{"compound": "beta-lead(IV) oxide", "method": "r²SCAN", "computed fundamental gap including spin–orbit effects [eV]": 0.00, "lab value": "optical gap 1.7 eV (β)"}
{"compound": "Hf4GaC2S", "space_group": "P-6m2", "method": "r²SCAN", "computed fundamental gap including spin–orbit effects [eV]": 0.00}
{"compound": "NaTl3Pa2S6", "space_group": "C2/m", "method": "r2SCAN+rVV10", "computed fundamental gap including spin–orbit effects [eV]": 0.00}
{"compound": "TaPtMgO₆", "space_group": "P4₂nm, no. 102", "method": "r²SCAN", "computed fundamental gap including spin–orbit effects [eV]": 0.00}
{"compound": "PtAsBr", "space_group": "P4₂/mmc, no. 131", "method": "r2SCAN+rVV10", "computed fundamental gap including spin–orbit effects [eV]": 0.00}
{"compound": "Ba2CeUAs4", "space_group": "P2/m", "method": "r2SCAN+rVV10", "computed fundamental gap including spin–orbit effects [eV]": 0.00}
{"compound": "ZnPt₂Ca₂", "space_group": "Immm, no. 71", "method": "r²SCAN", "computed fundamental gap including spin–orbit effects [eV]": 0.00}
{"compound": "IrBa₃K₃O₈", "space_group": "R3̄m, no. 166", "method": "r²SCAN", "computed fundamental gap including spin–orbit effects [eV]": 0.00}
{"compound": "bismuth phosphide", "space_group": "C2/m, no. 12", "method": "r2SCAN+rVV10", "computed fundamental gap including spin–orbit effects [eV]": 0.00}
{"compound": "CuIr₆Rh₅", "space_group": "Immm, no. 71", "method": "r²SCAN", "computed fundamental gap including spin–orbit effects [eV]": 0.00}
{"compound": "thallium monotelluride", "space_group": "I4/mcm, no. 140", "method": "HSE", "computed fundamental gap including spin–orbit effects [eV]": 0.00}
{"compound": "SnHg₂I₂", "space_group": "Cmmm, no. 65", "method": "HSE", "computed fundamental gap including spin–orbit effects [eV]": 0.00}
{"compound": "Al₇Mg₁₆Cu₇Tl₂Se₃₂", "space_group": "P4̄2m, no. 111", "method": "r2SCANh", "computed fundamental gap including spin–orbit effects [eV]": 1.38, "mass density [g cm⁻³]": 4.17, "decomposition energy ΔEd (compound minus competing phases) [meV/atom]": 37}
{"compound": "Zr₀.₆₂₅Sn₀.₃₇₅O₂", "space_group": "Pbcn, no. 60", "system": "random mixed crystal", "method": "HSE", "computed fundamental gap including spin–orbit effects [eV]": 5.05}
{"compound": "GaPu₃", "space_group": "Pm3̄m, no. 221", "method": "r²SCAN", "computed fundamental gap including spin–orbit effects [eV]": 0.00}
{"compound": "V2WZn", "space_group": "P4/mmm", "method": "r²SCAN", "computed fundamental gap including spin–orbit effects [eV]": 0.00}